DFT results

rev-vdW-DF2 gives GdScS3 in Pnma, no. 62 (remark: in its own antiferromagnetic order) a total spin moment per formula unit of 0.00 μB.

r2SCANh gives SrCd15Be8O24 in P1, no. 1 a net moment of 0.00 μB per formula unit.

HSE12 predicts that TiMoAl4 in Imma, no. 74 (remark: another spin order may be lower) has a magnetic moment per formula unit of 0.59 μB.

DFT (r2SCAN) predicts that Cu2ZnO4 in Fd-3m, no. 227 has a net magnetic moment of 4.00 μB/formula unit.

HSEsol predicts that Na3Li3BeS4 in P6_3mc, no. 186 has a total spin moment per formula unit of 0.00 μB.

DFT (r2SCAN) predicts that TaCrSi3C5 in P3m1, no. 156 (remark: another spin order may be lower) has a net magnetic moment of 2.42 μB per formula unit.

AM05 gives Co3CuInBi in P3m1, no. 156 (remark: another spin order may be lower) a net magnetic moment of 1.02 μB per formula unit.

AM05 gives B19 TiPd in Pmma a net magnetic moment per formula unit of 0.00 μB.

DFT (r2SCAN) predicts that Ba3Ru2O7 in I4/mmm, no. 139 (remark: the magnetic order is undecided) has a total spin moment of 4.14 μB per formula unit.

DFT (r2SCAN) gives KMg2InS4 in I-42m, no. 121 a net magnetic moment per formula unit of 0.00 μB.

DFT (r2SCAN) gives Y4InN5 in R-3m, no. 166 a magnetic moment per formula unit of 0.00 μB.

DFT-PBE gives pseudobrookite iron(III) titanate a total magnetic moment of 0.00 μB per formula unit.

DFT (r2SCAN) gives Ca2Zr4Ru3O2 in I4/mmm, no. 139 a magnetic moment of 0.00 μB per formula unit.

DFT-PBEsol gives BaGdS2 in R-3m (remark: another spin order may be lower) a total spin moment of 6.88 μB/formula unit.

DFT (r2SCAN) predicts that CaBi2TeSe3 in P3m1, no. 156 has a magnetic moment of 0.00 μB per formula unit.

GAM gives Ba2YFe3O8 in P4/mmm, no. 123 (remark: other calculations of this phase find no net moment) a magnetic moment of 14.29 μB per formula unit.

DFT (r2SCAN) gives La3Th4Ga3 in P63mc a magnetic moment of 0.00 μB/formula unit.

hybrid DFT (HSE06) gives Sr4Nb2O9 in P6_3/m, no. 176 a net magnetic moment of 0.00 μB per formula unit.

DFT (r2SCAN) predicts that K2FeTe2O6 in C2/m, no. 12 has a net magnetic moment per formula unit of 0.00 μB.

AK13 gives Nb2VO6 in C2/m, no. 12 (remark: another spin order may be lower) a magnetic moment of 3.00 μB/formula unit.

r2SCAN+rVV10 gives LiBa2GaS4 in P2_1/m, no. 11 a total magnetic moment of 0.00 μB per formula unit.

r2SCAN+rVV10 predicts that TmNb2Al4 in I4/mmm, no. 139 (remark: 4f moments left out) has a magnetic moment of 0.00 μB/formula unit.

DFT (r2SCAN) predicts that Mn7Co in I4/mmm, no. 139 (remark: another spin order may be lower) has a net moment of 1.58 μB per formula unit.

DFT (r2SCAN) gives Ba7Sc7F34 in C2/m, no. 12 a magnetic moment per formula unit of 1.00 μB.